Calculated properties

When K3Ni2F7 [I4/mmm, No. 139] is calculated with HSE, the HSE06-calculated position of the strongest infrared absorption line is 421 cm^-1, the IR intensity of the strongest mode (HSE06) is 696 km/mol per formula unit, the HSE06 total integrated infrared absorption intensity per unit volume is 13.17 km/mol per Å³, the fraction of the total IR intensity in the strongest line (HSE06) is 31 % and the highest Γ-point phonon frequency without LO–TO splitting (HSE06) is 446 cm^-1.